{"formula": "rock-salt MgSe", "sg": "Fm3̄m", "xc": "DFT-LDA", "unit cell volume (8 atoms) [Å³]": 157.2, "volume per atom [Å³]": 19.65}
{"formula": "Sc4CPb2", "sg": "I4/mmm", "xc": "r2SCAN meta-GGA", "unit cell volume (14 atoms) [Å³]": 302.3}
{"formula": "Sn3Ge2Si", "sg": "I-4m2", "xc": "rev-vdW-DF2", "unit cell volume (12 atoms) [Å³]": 356.3}
{"formula": "BiGa3O6", "sg": "Pbcm", "xc": "r²SCAN+rVV10", "unit cell volume (Z = 4) [Å³]": 432.4, "volume per atom [Å³]": 10.81}
{"formula": "Mn2Sc2S5", "sg": "R3m", "xc": "r²SCAN+rVV10", "unit cell volume (hexagonal axes) [Å³]": 4547, "number of atoms in the cell": 216, "volume per atom [Å³]": 21.05}
{"formula": "CuAu-ordered Ga₂PAs", "sg": "P4̄m2", "xc": "DFT (PBEsol)", "unit cell volume (4 atoms) [Å³]": 85.32}
{"formula": "rhombohedral WS₂", "xc": "PBE+D3(BJ)", "unit cell volume (hexagonal axes, 9 atoms) [Å³]": 156.3}
{"formula": "Na₂YBiS₄", "sg": "P2/m", "xc": "r2SCAN meta-GGA", "unit cell volume (Z = 1) [Å³]": 186.5, "volume per atom [Å³]": 23.31}